Simulation summary

* Ba2In4Sn3Ge in P-4m2: r2SCAN meta-GGA volume 30.6 Å³/atom
* SrMg3GeN4 in I41/a: HSE06 hybrid DFT net spin moment 0.00 μB per atom
* La2ScPt3Ga4 in P-4m2: r2SCAN meta-GGA interband ε_2 at 3 eV 9.7, interband ε_2 at 5 eV 7.7
* VW3 (1 0 0) surface in Fm-3m, 2 W termination above VW and, on the other side, VW termination above 2 W: r2SCAN meta-GGA mean specific surface energy 4.35 J/m2, mean direction-averaged surface stress (tensile positive) 2.5 N/m
* Li2EuGeS4 in I-42m: r²SCAN0 volume 20.6 Å³/atom
* NaSi in C2/c, Si vacancy, site 8f at 0.06 0.2 0.69: r²SCAN with HSE06 band edges E_ZPL (electron capture, initial charge +1) 1.05 eV, Franck-Condon shift d_FC for capture of an electron by a center of charge +1 0.31 eV, avg. phonon energy (e⁻ capture at q = +1) 32 meV, Huang–Rhys factor S (lower bound, electron capture, q = +1) 9.6, classical ΔE_b for nonradiative electron capture at charge +1 0.45 eV, photoluminescence peak energy for radiative recombination of a conduction-band electron with the defect in charge state +1 0.75 eV
* Lu2Ti4O11 in C2/c: r²SCAN shifted to the HSE06 gap absorption threshold for vertical transitions at α = 1 μm⁻¹ 4.88 eV, theoretical absorption onset energy minus bandgap 0.07 eV, absorption threshold for vertical transitions at α = 10 μm⁻¹ 4.96 eV, linear absorption coefficient (direct transitions, 589 nm) 0.00 per μm, ideal solar cell efficiency for a 0.5 μm thick absorber with direct absorption only 0.0 %
* BiSbSe3 in Pnma: r²SCAN+rVV10 number of electrons in occupied 6s states per Bi atom 2.0, DOS-weighted average of E − E_VBM over occupied Bi 6s states -10.20 eV, number of electrons in occupied 6p states per Bi atom 2.3, number of electrons in occupied 5s states per Sb atom 1.9, DOS-weighted average of E − E_VBM over occupied Sb 5s states -8.24 eV, number of electrons in occupied 5p states per Sb atom 2.5
* LiGdTe2 in R-3m: r²SCAN+rVV10 average Bader volume per Li atom 4.3 Å3, average Bader volume per Gd atom 18.6 Å3, average Bader volume per Te atom 46.3 Å3
* VPd6Au in P4/mmm: r2SCAN meta-GGA V 3d partial density of states at the Fermi level per eV per V atom 1.53, Pd 4d partial density of states at the Fermi level per eV per Pd atom 0.90, Au 5d partial density of states at the Fermi level per eV per Au atom 0.32
* K5H3F2 in C2/m: r2SCAN meta-GGA electron band mass 0.98 m_0
* ScRuB2 in Pnma: r2SCAN meta-GGA Sc 3d partial density of states at the Fermi level per eV per Sc atom 0.42, Ru 4d partial density of states at the Fermi level per eV per Ru atom 0.99, B 2p partial density of states at the Fermi level per eV per B atom 0.24